Calculated properties

VInF3 [Pm-3m] / AM05 / unit cell volume (Z = 1) 71.84 Å³
tetragonal Nb8Mo [I4/mmm, #139] / GFN1-xTB (tight binding) / cell volume V (Z = 2) 337.4 Å³ / volume per atom 18.75 Å³
orthorhombic PdGe4 [Ccce, #68] / MACE-MPA-0 (machine-learned potential) (remark: doubtful: it relaxed to a cell whose proportions differ from the given one's by over 8%) / unit cell volume (Z = 4) 365.9 Å³
Sc5BN6 [P3m1] / DFT-r2SCAN / cell volume 158.9 Å³ / number of atoms in the cell 12
2H-CuInO2 [P63/mmc] / DFT-r2SCAN / unit-cell volume 109.4 Å³ / number of formula units Z 2 / volume per atom 13.67 Å³
normal spinel MgGa2O4 / DFT-PBEsol / volume of the unit cell 583.2 Å³ / number of atoms in the cell 56
orthorhombic La3AlGe2 [Pnma, #62] / DFT-r2SCAN / conventional cell volume 664.6 Å³ / number of formula units Z 4 / volume per atom 27.69 Å³
A15 Nb3Ge / optB88-vdW / conventional cell volume 137.1 Å³ / number of atoms in the cell 8